Calculated properties

Formula & Symmetry & Theory & Remark & Result \\
\hline
rhombohedral Na7S13Sb6 & R-3 & r2SCAN & - & unit cell volume (hexagonal axes, 78 atoms) 1792 Å³; volume per atom 22.98 Å³ \\
LaCrB4 & Cmmm & PBEsol & - & volume of the unit cell 254.1 Å³; number of atoms in the cell 24; volume per atom 10.59 Å³ \\
monoclinic AlZn2 & C2/m & PET-OMAD-S (machine-learned potential) & doubtful: it relaxed to a cell whose proportions differ from the given one's by over 8% & unit-cell volume (Z = 4) 178.7 Å³ \\
rhombohedral AsCdSeY & R3m & PET-OMat-S (machine-learned potential) & - & unit-cell volume (hexagonal axes, Z = 3) 387.9 Å³ \\